First-principles data

| Crystal | Symmetry | System | Theory | Remark | Result | expt. |
|---|---|---|---|---|---|---|
| Hg7S2Se2Te3 | R3m | - | PET-OMat-S+D3(BJ) (machine-learned potential) | - | bulk modulus B 44 GPa | - |
| NiRh6Ir2 | P-1 | - | r2SCAN | - | modulus of rigidity (G) 129 GPa; Young's modulus of elasticity 337 GPa; lateral contraction ratio ν 0.30; ρ_calc 14.4 g/cm^3; bulk modulus (K) 285 GPa; universal anisotropy 0.30 | - |
| PdNiRh₄La₂B₂ | #139 | uniaxial strain ∥ [001]: +3% | PBEsol | - | lowest zone-center optical phonon frequency (negative if imaginary) 40.08 cm⁻¹ | - |
| In₅Mg₅Ba₂ | #47 | - | r2SCAN | - | volume 29 Å³/atom | - |
| HfSeH₂ | #160 | - | LDA | - | lowest zone-center optical phonon frequency (negative if imaginary) 173.5 cm⁻¹ | - |
| MnPd6Zn3 | P21/m | - | r2SCAN | - | Mn-site Vzz -0.47 ×10²¹ V/m²; EFG asymmetry parameter η at the Mn site 0.41; unsigned quadrupole coupling constant (QCC) of Mn 3.78 MHz; highest zero-field quadrupole resonance frequency of the Mn nuclei 1.10 MHz | - |
| W₄Ta | #166 | - | OFR2 | - | volume 16 Å³/atom | - |
| Zr₁₅MnO₃₂ | #1 | - | r2SCAN | the magnetic order is undecided | magnetic moment 0.1 μ_B/atom | - |
| Ni₂TlCs₂F₇ | #139 | - | r2SCAN+U | - | energy above the hull (EAH) 18 meV/atom; ρ_calc 6.05 g/cm^3; SOC-corrected formation energy -2.472 eV atom⁻¹ | - |
| Cu3B7O13Cl | F-43c | O 1s core level, reference: IrO2, in space group 136 | r2SCAN | - | binding energy EB (E_VBM = 0) 530.51 eV; ΔBE 0.51 eV; initial-state term of the binding energy shift ΔEB -2.07 eV; relaxation contribution to the binding energy shift 2.57 eV | - |
| wurtzite-derived MgGeN₂ | - | Li_Mg defect, in the growth environment that most promotes this defect | r2SCAN with HSE06 band edges | further charges may be stable | defect formation energy with EF halfway between the VBM and CBM 1.49 eV | - |
| NiNb2O6 | P42/mnm | - | HSE06 | - | computed smallest direct gap 3.64 eV | NiNb2O6 (columbite-type orthorhombic, Pbcn): band gap 2.2 eV |